Compound & Symmetry & Theory & Result \\
\hline
TiTaGe & P4/nmm & r²SCAN+SOC & unit cell volume 96.79 Å³; number of formula units Z 2; volume per atom 16.13 Å³ \\
LaMnSi & P4/nmm & HSE & cell volume V (Z = 2) 136.5 Å³ \\